Crystal, Symmetry, Method, Result
Co2WGa, "P4/mmm, No. 123", r2SCAN meta-GGA, unscreened free-carrier plasma energy ħω_p 4.61 eV; minimum Drude plasma frequency over polarization directions 3.96 eV; lowest volume plasmon energy Ep 21.67 eV; solar absorptance of an opaque sample 43 %; light transmittance τv of a 10 nm layer 23 %; hyperbolic spectral bandwidth Δ(ħω) 0.00 eV
CrCoPt2, P4/mmm, r2SCAN meta-GGA, unscreened free-carrier plasma energy ħω_p 4.75 eV; solar absorptance of an opaque sample 36 %; light transmittance τv of a 10 nm layer 12 %; interband ε2 averaged over 800–2500 nm 38
Al8Si, "I4/mmm, No. 139", r2SCAN meta-GGA, unscreened free-carrier plasma energy ħω_p 10.84 eV; lowest volume plasmon energy Ep 16.56 eV; Q_LSP (−ε′/ε″) at 633 nm 1.4; solar absorptance of an opaque sample 10 %; light transmittance τv of a 10 nm layer 6 %; hyperbolic spectral bandwidth Δ(ħω) 0.00 eV
Pt6B, "Fddd, No. 70", r2SCAN meta-GGA, unscreened free-carrier plasma energy ħω_p 5.64 eV; minimum Drude plasma frequency over polarization directions 5.26 eV; Q_LSP (−ε′/ε″) at 633 nm 0.71; solar absorptance of an opaque sample 28 %; light transmittance τv of a 10 nm layer 26 %; hyperbolic spectral bandwidth Δ(ħω) 0.00 eV
Sc3Co2Pt, "P4/mmm, No. 123", r2SCAN meta-GGA, unscreened free-carrier plasma energy ħω_p 5.07 eV; minimum Drude plasma frequency over polarization directions 4.55 eV; lowest volume plasmon energy Ep 13.03 eV; solar absorptance of an opaque sample 47 %; light transmittance τv of a 10 nm layer 30 %; hyperbolic spectral bandwidth Δ(ħω) 0.00 eV
CaPt2Al3, "P6/mmm, No. 191", r2SCAN meta-GGA, unscreened free-carrier plasma energy ħω_p 4.59 eV; minimum Drude plasma frequency over polarization directions 3.57 eV; lowest volume plasmon energy Ep 15.65 eV; Q_LSP (−ε′/ε″) at 633 nm 1.5; solar absorptance of an opaque sample 28 %; light transmittance τv of a 10 nm layer 41 %
Zr2AlSn3, Amm2, r2SCAN meta-GGA, unscreened free-carrier plasma energy ħω_p 3.28 eV; minimum Drude plasma frequency over polarization directions 2.53 eV; lowest volume plasmon energy Ep 15.67 eV; solar absorptance of an opaque sample 46 %; light transmittance τv of a 10 nm layer 18 %; hyperbolic spectral bandwidth Δ(ħω) 0.00 eV
La4Pt3Ga, "Pmm2, No. 25", r2SCAN meta-GGA, unscreened free-carrier plasma energy ħω_p 3.36 eV; minimum Drude plasma frequency over polarization directions 2.28 eV; lowest volume plasmon energy Ep 12.01 eV; Q_LSP (−ε′/ε″) at 633 nm 0.06; solar absorptance of an opaque sample 44 %; light transmittance τv of a 10 nm layer 35 %
Co2Zr3B2N3, "I4/mmm, No. 139", r2SCAN meta-GGA, unscreened free-carrier plasma energy ħω_p 3.79 eV; minimum Drude plasma frequency over polarization directions 2.51 eV; lowest volume plasmon energy Ep 15.74 eV; solar absorptance of an opaque sample 55 %; light transmittance τv of a 10 nm layer 34 %; hyperbolic spectral bandwidth Δ(ħω) 0.00 eV
V5Mo4Pd, P4/mmm, r2SCAN meta-GGA, unscreened free-carrier plasma energy ħω_p 4.70 eV; minimum Drude plasma frequency over polarization directions 3.67 eV; lowest volume plasmon energy Ep 11.30 eV; Q_LSP (−ε′/ε″) at 633 nm 0.23; solar absorptance of an opaque sample 33 %; light transmittance τv of a 10 nm layer 16 %
La2Au3Al6, P-62m, r2SCAN meta-GGA, unscreened free-carrier plasma energy ħω_p 3.55 eV; minimum Drude plasma frequency over polarization directions 2.80 eV; lowest volume plasmon energy Ep 13.43 eV; solar absorptance of an opaque sample 44 %; light transmittance τv of a 10 nm layer 23 %; hyperbolic spectral bandwidth Δ(ħω) 0.00 eV
La2Pt2Sn, "P4/mbm, No. 127", r2SCAN meta-GGA, unscreened free-carrier plasma energy ħω_p 3.84 eV; minimum Drude plasma frequency over polarization directions 3.43 eV; lowest volume plasmon energy Ep 12.71 eV; solar absorptance of an opaque sample 44 %; light transmittance τv of a 10 nm layer 32 %; hyperbolic spectral bandwidth Δ(ħω) 0.00 eV